First-principles data

RbLiPuO3 in P21/m was studied in r²SCAN+U, where its magnetic moment on the plutonium atom equals 3.50 Bohr magnetons.